Calculated properties

CsCl-type LiHg [#221], (211) surface
functional: r2SCAN
WF: 3.4 eV

CoNiSi2 [#26], (010) surface, 11.5 Å film
functional: PBEsol
WF: 4.2 eV